SrAg3SF (space group P4/nmm); r2SCAN; magnetic moment per formula unit 0.00 μB
CoAlGe (cobalt aluminum germanide) (space group P4/nmm); r2SCAN (remark: other calculations of this phase find no net moment); magnetic moment 0.59 μB/formula unit